First-principles data

Q: What does r2SCAN+U give for CaMnO7P2 (P21/c, monoclinic)?
A: The conventional cell volume (44 atoms) is 547.4 Å³.

Task: estimate the LAK result for Sc2Se3 (P21/m, monoclinic).
Answer: conventional cell volume (10 atoms) 256.1 Å³

Task: estimate the r2SCAN+rVV10 result for LiPtTe2 (P-3m1).
Answer: cell volume V 88.24 Å³ and number of formula units Z 1

Q: What does PET-OMAD-S (machine-learned potential) give for Al2C3Hf5 (R-3m, rhombohedral)?
A: The unit-cell volume (hexagonal axes) is 465.9 Å³, the number of formula units Z is 3 and the volume per atom is 15.53 Å³.

Task: estimate the PBEsol result for AlB4Ir4Zn (C2/m, monoclinic).
Answer: unit cell volume 221.6 Å³ and number of formula units Z 2

Q: What does MACE-MPA-0 (machine-learned potential) give for MoNb2TaW2 (Cmmm, orthorhombic)?
A: The unit cell volume (12 atoms) is 203.2 Å³.

Task: estimate the MACE-MPA-0 (machine-learned potential) result for CGe3Sn2 (P3m1, trigonal).
Answer: volume of the unit cell (6 atoms) 136.1 Å³ and volume per atom 22.68 Å³

Task: estimate the vdW-DF3-opt2 result for Ni3SnN (Pm-3m).
Answer: unit-cell volume (Z = 1) 58.31 Å³ and volume per atom 11.66 Å³